Cr2AlC MAX phase by DFT (PBEsol) -> PBEsol orientation-averaged coefficient of linear thermal expansion α at room temperature in the full quasiharmonic approximation 7.6 ppm/K, absolute ratio of negative- to positive-Grüneisen mode contributions to thermal expansion at room temperature (PBEsol) 0.00 % [expt.: linear thermal expansion coefficient 13.3 10⁻⁶/K (211 MAX phase, polycrystal, dilatometry)]